DFT results

| compound | space group | system | functional | remark | result |
|---|---|---|---|---|---|
| monoclinic Ga$_2$O$_3$ | - | defect pair of Be on the Ga site and Zn on the Ga site | HSE06 | the host may rearrange around Be_Ga–Zn_Ga(+1) | (+1/0) level relative to the valence band maximum 0.54 eV; (+1/0) level's depth below the conduction band minimum 3.64 eV |
| post-perovskite MgGeO$_3$ | Cmcm, No. 63 | Ge antisite on the Mg site | r2SCAN with HSE06 band edges | further charges may be stable | (+2/0) level relative to the valence band maximum 2.91 eV; (+2/0) level's depth below the conduction band minimum 1.82 eV |
| HfZrO4 | Pc | Y on Hf's site next to Y on Zr's site, an ordered alloy | PBE0 | - | (0/-2) level relative to the valence band maximum 1.30 eV |
| rhombohedral La$_3$YO$_6$ | R$\bar{3}$, No. 148 | Y self-interstitial | HSE06 | further charges may be stable | (+3/+2) level relative to the valence band maximum 4.08 eV; (+3/+2) level's depth below the conduction band minimum 1.31 eV; (+2/+1) level relative to the valence band maximum 4.91 eV; (+2/+1) level's depth below the conduction band minimum 0.47 eV |
| tetragonal SiS$_2$ | I$\bar{4}$2d, No. 122 | Si vacancy | r2SCAN with HSE06 band edges | further charges may be stable | (+2/0) level relative to the valence band maximum 0.98 eV; (+2/0) level's depth below the conduction band minimum 3.22 eV; (0/-1) level relative to the valence band maximum 2.62 eV; (0/-1) level's depth below the conduction band minimum 1.58 eV; (-1/-2) level relative to the valence band maximum 2.70 eV; (-1/-2) level's depth below the conduction band minimum 1.50 eV |
| Hg2(AsO4)F | C2/c | interstitial O | r2SCAN with HSE06 band edges | - | (+2/+1) level relative to the valence band maximum 0.16 eV; (+2/+1) level's depth below the conduction band minimum 2.04 eV; (+1/0) level relative to the valence band maximum 0.96 eV; (+1/0) level's depth below the conduction band minimum 1.24 eV; (0/-1) level relative to the valence band maximum 1.73 eV; (0/-1) level's depth below the conduction band minimum 0.47 eV |
| natrotantite (Na$_2$Ta$_4$O$_{11}$) | - | C on the O site, site 18e at 0.75 0 0.25 | r2SCAN with HSE06 band edges | - | (+4/+2) level relative to the valence band maximum 2.68 eV; (+4/+2) level's depth below the conduction band minimum 2.34 eV; (+2/+1) level relative to the valence band maximum 2.88 eV; (+2/+1) level's depth below the conduction band minimum 2.14 eV |
| tetragonal AgCuZnSiTe$_4$ | I$\bar{4}$, No. 82 | Sr on the Ag site | DD-RSH-CAM | - | (+1/0) level relative to the valence band maximum 1.15 eV; (+1/0) level's depth below the conduction band minimum 0.01 eV |
| monoclinic Zn$_3$Te$_2$Se | Cc, No. 9 | F on the Se site | DD-RSH-CAM | - | (+1/-1) level relative to the valence band maximum 1.71 eV; (+1/-1) level's depth below the conduction band minimum 1.01 eV |
| monoclinic Ba$_2$ZnO$_3$ | C2/c, No. 15 | O vacancy, site 4e at 0 0.0 0.25 | DD-RSH-CAM | further charges may be stable | (+2/+1) level relative to the valence band maximum 3.10 eV; (+2/+1) level's depth below the conduction band minimum 2.69 eV; (+1/0) level relative to the valence band maximum 3.43 eV; (+1/0) level's depth below the conduction band minimum 2.36 eV |
| hexagonal MgNH | P6/m, No. 175 | H self-interstitial | HSE06 | - | (+1/-1) level relative to the valence band maximum 2.92 eV; (+1/-1) level's depth below the conduction band minimum 0.59 eV |
| orthorhombic GeO | Pca2$_1$, No. 29 | Ge self-interstitial | HSE06 | - | (+2/0) level relative to the valence band maximum 0.74 eV; (+2/0) level's depth below the conduction band minimum 1.97 eV; (0/-1) level relative to the valence band maximum 1.94 eV; (0/-1) level's depth below the conduction band minimum 0.77 eV; (-1/-2) level relative to the valence band maximum 2.09 eV; (-1/-2) level's depth below the conduction band minimum 0.63 eV |